First-principles data

We ran r2SCAN+rVV10 and r2SCAN on Cu2WSe4 in P-42m, No. 111 and found that its mean longitudinal polar phonon is 23 meV.

When YbPd2As2 in I4/mmm, No. 139 is calculated with r2SCAN meta-GGA, the absorption of a small sphere in water (400 to 700 nm) is 19 μm²/μm³ and the absorption of a small sphere in water (700 to 1350 nm) is 9.1 μm²/μm³.

We ran r2SCAN meta-GGA on AuCuCoSn in P3m1 and found that its density of states within about 0.2 eV of the Fermi level is 0.550 states/eV per atom, its mean Fermi velocity is 3.920 10⁵ m/s, its Drude plasma energy (mean over directions) is 3.909 eV, its Drude plasma energy (in the basal plane) is 4.171 eV, its Drude plasma energy (along c) is 3.323 eV and its resistivity times mean free path, ρλ (mean over directions) is 14.71 10⁻¹⁶ Ω m².

When a (110) slab of Mg3Pb4Se7 in C2/m, No. 12 (8.0 Å film) is calculated with HSE06 hybrid DFT, the surface electron affinity is 2.92 eV.

When AuSn4Te2Se in P2/m, No. 10 is calculated with r2SCAN+rVV10, the states at the Fermi level is 0.31 per eV per atom.

We ran r2SCAN meta-GGA on AuInGa in P4/nmm and found that its field gradient Vzz (In) is 0.11 ×10²¹ V/m², its field gradient's asymmetry (In) is 0.00, its quadrupole coupling size (In) is 2.00 MHz, its highest NQR line (In) is 0.334 MHz, its field gradient Vzz (Ga) is 0.28 ×10²¹ V/m² and its field gradient's asymmetry (Ga) is 0.00.

When YAcNpO6 in P-31c is calculated with r2SCAN+U, the energy above hull is 9 meV/atom and the density is 7.20 g/cm³.

When a native sulfur interstitial in Bi4In2S9 in P-3c1, No. 165 (in the growth that favours it most) is calculated with r2SCAN+rVV10 with HSE06 band edges (remark: further charges may be stable), the formation energy with Fermi level at valence band top (charge 0) is 0.54 eV.